Calculated properties

r²SCAN+rVV10 predicts that monoclinic K$_{2}$Na$_{2}$Sn$_{3}$S$_{8}$ (C2/c) has a heat of formation of -0.97 eV per atom.
DFT-r2SCAN predicts that orthorhombic ScAgInSn (Pmmm) has an average volume per atom of 21.2 Å³/atom.
r²SCAN with spin–orbit coupling gives electrons in tetragonal MgHfNi$_{2}$Bi$_{2}$ (I$\bar{4}$2d) (remark: The undoped crystal's own electrons and holes change the coefficient by 10 μV/K or more up to 10¹⁸ per cm³ at 300 K, up to 10²⁰ at 600 K and up to 10²⁰ at 900 K, and the second set's often at heavier doping and lower temperature too. Those values, of which some even have their sign reversed, hang on the gap, and on giving electrons and holes the same relaxation time. HSE06 gives these bands a gap of 0.26 eV) a thermopower S with 1e+18 carriers/cm³ at 300 K of -350 μV K⁻¹, a thermopower S with 1e+19 carriers/cm³ at 300 K of -407 μV K⁻¹, a thermopower S with 1e+20 carriers/cm³ at 300 K of -224 μV K⁻¹ and a thermopower S with 1e+21 carriers/cm³ at 300 K of -78 μV K⁻¹.
r²SCAN+rVV10 gives a hexagonal Ti (0001)/trigonal SrGeTeO$_{6}$ (0001) stack (remark: this method failed a lab check: work of separation) a work of separation of 6.66 J/m².
DFT-r2SCAN gives KAuCO3 (Ibca) a shortest C–O bond length of 1.27 angstrom, a shortest Au–O bond length of 2.07 angstrom and a shortest K–O bond length of 2.68 angstrom.
DFT-r2SCAN predicts that tetragonal Nd$_{2}$CdGe$_{2}$ (P4/mbm) has a modulus of rigidity of 44.8 GPa, an elastic modulus of 112 GPa, a Poisson's ratio of 0.25, a theoretical density of 7.44 g/cm3, an inverse volume compressibility of 73.2 GPa and a universal anisotropy index (5G_V/G$_{R}$ + K$_{V}$/K$_{R}$ − 6) of 1.1.
HSE06 with spin–orbit coupling gives electrons in triclinic Na$_{4}$SiO$_{4}$ (P$\bar{1}$) a thermopower S with 1e+18 carriers/cm³ at 300 K of -398 μV K⁻¹, a thermopower S with 1e+19 carriers/cm³ at 300 K of -208 μV K⁻¹ and a thermopower S with 1e+20 carriers/cm³ at 300 K of -65 μV K⁻¹.
DFT-r2SCAN predicts that a neutral missing Mn atom in tetragonal MnGa$_{3}$ (P4$_{2}$/mnm) (Mn-rich regime) has a formation enthalpy of 1.59 eV.
r²SCAN+rVV10 predicts that orthorhombic AlHTe (Pnnm) has an average volume per atom of 22.8 Å³/atom.
DFT-r2SCAN predicts that orthorhombic NaMoO$_{2}$(AsO$_{4}$) (Pca2$_{1}$) has an electron effective mass of 3.70 m₀.
DFT-r2SCAN predicts that triclinic Pd$_{2}$Cu$_{2}$Au$_{5}$ (P$\bar{1}$) has a N(E$_{F}$) of 0.28 per eV per atom.
DFT-r2SCAN gives monoclinic Ba$_{2}$Ca(BO$_{3}$)$_{2}$ (C2/m) a theoretical density of 4.70 g/cm3, an energy relative to competing phases of -30 meV per atom and an E$_{coh}$ per atom of 6.33 eV per atom.
r²SCAN+rVV10 gives AlCl3 (C2/m) a main component V$_{zz}$ of the EFG tensor at Al of 0.061 ×10²¹ V/m², an asymmetry parameter of the electric field gradient at Al of 0.02, an unsigned quadrupole coupling constant (QCC) of Al of 0.216 MHz and an Al NQR frequency ν$_{NQR}$ (highest line) of 0.065 MHz.
BEEF-vdW predicts that monoclinic ordered NbRhAs$_{0.5}$P$_{0.5}$ (P2$_{1}$/m) has an average volume per atom of 15.1 Å³/atom.
DFT-r2SCAN predicts that La2Au3Sn6 (I4mm) has a hyperbolic bandwidth of 0.00 eV and an average interband contribution to Im(ε) in the 800–2500 nm range of 45.
HSE06 with spin–orbit coupling gives electrons in trigonal In$_{2}$S (P31m) a thermopower S with 1e+18 carriers/cm³ at 900 K of 56 μV K⁻¹, a thermopower S with 1e+19 carriers/cm³ at 900 K of 54 μV K⁻¹, a thermopower S with 1e+20 carriers/cm³ at 900 K of 36 μV K⁻¹ and a thermopower S with 1e+21 carriers/cm³ at 900 K of -87 μV K⁻¹.